## InCr(BF4)2 in C2/m, no. 12
r2SCAN+U results
average atomic basin volume of indium from Bader analysis: 28.7 Å³
average atomic basin volume of chromium from Bader analysis: 14.8 Å³
average atomic basin volume of boron from Bader analysis: 1.0 Å³
average atomic basin volume of fluorine from Bader analysis: 15.6 Å³

## Ni2AuGa in P4/mmm, no. 123
r²SCAN results
average atomic basin volume of nickel from Bader analysis: 11.3 Å³
average atomic basin volume of gold from Bader analysis: 17.6 Å³
average atomic basin volume of gallium from Bader analysis: 11.5 Å³

## MgNi5As3 in Cmcm, no. 63
r²SCAN results
average atomic basin volume of magnesium from Bader analysis: 7.0 Å³
average atomic basin volume of nickel from Bader analysis: 12.1 Å³
average atomic basin volume of arsenic from Bader analysis: 20.3 Å³

## HfZr2 in Cmcm
r²SCAN results
average atomic basin volume of hafnium from Bader analysis: 26.5 Å³
average atomic basin volume of zirconium from Bader analysis: 21.4 Å³

## MgAuZn11 in C2/m, no. 12
r²SCAN results
average atomic basin volume of magnesium from Bader analysis: 7.3 Å³
average atomic basin volume of gold from Bader analysis: 22.9 Å³
average atomic basin volume of zinc from Bader analysis: 15.5 Å³

## Ba3AgBi6Se13 in P2_1/m, no. 11
r2SCAN+rVV10 results
average atomic basin volume of silver from Bader analysis: 19.7 Å³
average atomic basin volume of barium from Bader analysis: 27.1 Å³
average atomic basin volume of bismuth from Bader analysis: 24.2 Å³
average atomic basin volume of selenium from Bader analysis: 32.7 Å³

## Sr2CoF6 in P2_1/c, no. 14
r2SCAN+U results
average atomic basin volume of strontium from Bader analysis: 16.3 Å³
average atomic basin volume of cobalt from Bader analysis: 8.7 Å³
average atomic basin volume of fluorine from Bader analysis: 15.1 Å³

## Sr2HoReO6 in Fm-3m, no. 225
r²SCAN results
average atomic basin volume of strontium from Bader analysis: 17.5 Å³
average atomic basin volume of holmium from Bader analysis: 12.1 Å³
average atomic basin volume of rhenium from Bader analysis: 9.9 Å³
average atomic basin volume of oxygen from Bader analysis: 13.9 Å³

## PtZnSn in Pnma, no. 62
r²SCAN results
average atomic basin volume of platinum from Bader analysis: 24.5 Å³
average atomic basin volume of zinc from Bader analysis: 14.4 Å³
average atomic basin volume of tin from Bader analysis: 20.2 Å³

## FrBaTaS4 in P2_1/m, no. 11
r2SCAN+rVV10 results
average atomic basin volume of francium from Bader analysis: 43.4 Å³
average atomic basin volume of barium from Bader analysis: 27.1 Å³
average atomic basin volume of tantalum from Bader analysis: 14.3 Å³
average atomic basin volume of sulfur from Bader analysis: 35.3 Å³

## Ba3Rh2O7 in I4/mmm, no. 139
r²SCAN results
average atomic basin volume of barium from Bader analysis: 21.9 Å³
average atomic basin volume of rhodium from Bader analysis: 10.6 Å³
average atomic basin volume of oxygen from Bader analysis: 12.1 Å³

## Zr4Ru2Rh in R-3m, no. 166
r²SCAN results
average atomic basin volume of zirconium from Bader analysis: 15.1 Å³
average atomic basin volume of ruthenium from Bader analysis: 26.8 Å³
average atomic basin volume of rhodium from Bader analysis: 21.1 Å³

## TlPbFeBr5 in C2/c, no. 15
r2SCAN+U+rVV10 results
average atomic basin volume of thallium from Bader analysis: 34.2 Å³
average atomic basin volume of lead from Bader analysis: 25.5 Å³
average atomic basin volume of iron from Bader analysis: 14.9 Å³
average atomic basin volume of bromine from Bader analysis: 40.6 Å³

## MgMnV5O12 in P1, no. 1
r2SCAN+U results
average atomic basin volume of magnesium from Bader analysis: 5.1 Å³
average atomic basin volume of manganese from Bader analysis: 10.6 Å³
average atomic basin volume of vanadium from Bader analysis: 7.9 Å³
average atomic basin volume of oxygen from Bader analysis: 14.9 Å³

## Zr8C4N3 in C2/m, no. 12
r²SCAN results
average atomic basin volume of zirconium from Bader analysis: 13.1 Å³
average atomic basin volume of carbon from Bader analysis: 14.4 Å³
average atomic basin volume of nitrogen from Bader analysis: 13.2 Å³

## MgNi4O8 in R-3m
r2SCAN+U results
average atomic basin volume of magnesium from Bader analysis: 4.8 Å³
average atomic basin volume of nickel from Bader analysis: 7.2 Å³
average atomic basin volume of oxygen from Bader analysis: 12.7 Å³